DFT results

Compound  Space group  Case  Method  Result
CGaMo2 MAX phase  P6_3/mmc, No. 194  compare: mixture  BEEF-vdW  DFT formation energy E_form (BEEF-vdW) -0.102 eV atom⁻¹; BEEF-vdW ensemble spread in E_form 0.127 eV atom⁻¹; uncertainty in the energy above the competing-phase mixture 29 meV per atom; fraction of ensemble samples in which its formation from the competing phases is energetically favourable 38 %
hexagonal perovskite barium nickelate  -  -  r²SCAN  direction-averaged hole mass mh (harmonic mean) 2.072 mₑ